Simulation summary

Crystal; Space group; Method; Reflectivity for light of wavelength 450 nm [%]; Reflectivity for light of wavelength 550 nm [%]; Reflectivity for light of wavelength 633 nm [%]; Reflectivity for light of wavelength 650 nm [%]
tetragonal Co3Al2Si (cobalt aluminum silicide); No. 123; r2SCAN; 40; 41; 39; 39
Sc2Rh5Ir; Pbam; r2SCAN; 52; 73; 77; 78